DFT results

CaAgZn<sub>3</sub> (I4mm) | r²SCAN | unit-cell volume (10 atoms) 194.3 Å³